{"compound": "ZrSeS", "space_group": "P2/m, #10", "method": "r2SCAN+D3(BJ)", "volume of the conventional unit cell [Å³]": 145.2, "number of formula units Z": 2, "volume per atom [Å³]": 24.20}
{"compound": "NaTlI₂", "space_group": "I4/mcm, #140", "method": "r2SCAN+rVV10", "volume of the conventional unit cell (Z = 4) [Å³]": 565.3}
{"compound": "InAl₂P₂As", "space_group": "P3m1, #156", "method": "DFT-PBEsol", "volume of the conventional unit cell (Z = 1) [Å³]": 137.1}
{"compound": "Sc₂ZrN", "space_group": "Immm, #71", "method": "DFT-r2SCAN", "volume of the conventional unit cell [Å³]": 146.9, "number of atoms in the cell": 8, "volume per atom [Å³]": 18.36}
{"compound": "NiCo₂Cu₂Al", "space_group": "Imm2, #44", "method": "DFT-PBEsol", "volume of the conventional unit cell [Å³]": 135.8, "number of atoms in the cell": 12}
{"compound": "CrNiAs8", "space_group": "P-31c", "method": "DFT-PBE", "volume of the conventional unit cell (20 atoms) [Å³]": 366.2, "volume per atom [Å³]": 18.31}
{"compound": "YCo₂Ge₂", "space_group": "I4/mmm, #139", "method": "DFT-PBEsol", "volume of the conventional unit cell [Å³]": 152.5, "number of formula units Z": 2}
{"compound": "zinc blende silver(I) bromide", "method": "DFT-PBEsol", "volume of the conventional unit cell [Å³]": 231.0, "number of atoms in the cell": 8}
{"compound": "La2PbI2", "space_group": "R-3m", "method": "PET-OMat-S+D3(BJ) (machine-learned potential)", "volume of the conventional unit cell (hexagonal axes) [Å³]": 591.1, "number of atoms in the cell": 15, "volume per atom [Å³]": 39.41}
{"compound": "Sr₂MnMoO₆", "space_group": "R3̄, #148", "method": "DFT-r2SCAN", "volume of the conventional unit cell (hexagonal axes, Z = 3) [Å³]": 380.4}
{"compound": "BeSnSb₂", "space_group": "I4̄2d, #122", "method": "HSEsol", "volume of the conventional unit cell (16 atoms) [Å³]": 434.9}
{"compound": "Sc₃RhGaAl₂SnGe", "space_group": "Imm2, #44", "method": "DFT-r2SCAN", "volume of the conventional unit cell [Å³]": 659.6, "number of formula units Z": 4}
{"compound": "Ni₃Ir", "space_group": "Pnma, #62", "method": "DFT-r2SCAN", "volume of the conventional unit cell (Z = 4) [Å³]": 186.9}
{"compound": "ZnWS₄", "space_group": "C2/c, #15", "method": "r2SCAN+rVV10", "volume of the conventional unit cell [Å³]": 519.9, "number of atoms in the cell": 24, "volume per atom [Å³]": 21.66}
{"compound": "Zr₆IrSb₂", "space_group": "P6̄2m, #189", "method": "DFT-r2SCAN", "volume of the conventional unit cell (9 atoms) [Å³]": 196.7}
{"compound": "Zr₃GeO₈", "space_group": "P4̄3m, #215", "method": "DFT-r2SCAN", "volume of the conventional unit cell (12 atoms) [Å³]": 130.1}
{"compound": "ZrSeTe", "space_group": "P6₃mc, #186", "method": "rVV10", "volume of the conventional unit cell (Z = 2) [Å³]": 174.2}
{"compound": "Sr4NiS6", "space_group": "R-3c", "method": "PET-OMat-S (machine-learned potential)", "volume of the conventional unit cell (hexagonal axes) [Å³]": 1580, "number of formula units Z": 6, "volume per atom [Å³]": 23.94}
{"compound": "magnesium pyrovanadate", "space_group": "C2/m, #12", "method": "r2SCAN+D3(BJ)", "volume of the conventional unit cell [Å³]": 262.1, "number of formula units Z": 2, "volume per atom [Å³]": 11.91}
{"compound": "KLi₆Ni₂N₃", "space_group": "P3̄m1, #164", "method": "DFT-r2SCAN", "volume of the conventional unit cell [Å³]": 149.6, "number of formula units Z": 1}
{"compound": "thallium antimonide", "space_group": "P2₁/c, #14", "method": "r2SCAN+rVV10", "volume of the conventional unit cell [Å³]": 512.8, "number of formula units Z": 8}
{"compound": "ScRuCoIn", "space_group": "F4̄3m, #216", "method": "GAM", "volume of the conventional unit cell (Z = 4) [Å³]": 260.4}
{"compound": "Ga₄NP₂As", "space_group": "Pm, #6", "method": "DFT-HSE06", "volume of the conventional unit cell (Z = 1) [Å³]": 146.9}
{"compound": "Pt₅AgP", "space_group": "P4/mmm, #123", "method": "DFT-r2SCAN", "volume of the conventional unit cell [Å³]": 108.6, "number of formula units Z": 1}